Computed values

AlAs₃Ga₃P (R3m, #160), +2.4% biaxial strain parallel to (112̄0)
functional: HSE
remark: without LO-TO splitting
highest-frequency Γ mode without LO–TO splitting: 369 cm-1

Pb₅Sn₂Te₇ (Immm, #71), Immm ordered phase, 48% dissimilar pairs
functional: HSE
calculated energy band gap: 0.8 eV

CuCl3 (C2/m)
functional: r²SCAN+D3(BJ)
remark: not the ground state
highest spin moment of any atom: 0.790 μB

AlAs₃Ga₄N₂ (R3m, #160), (112̄0) face, 7.3 Å thick
functional: BEEF-vdW
surface electron affinity: 4.2 eV